Computed values

crystal & space group & theory & lowest zone-centre optic mode frequency (negative when imaginary) [cm⁻¹] \\
\hline
YTe & P-6m2, No. 187 & DFT (PBE) & 156.2 \\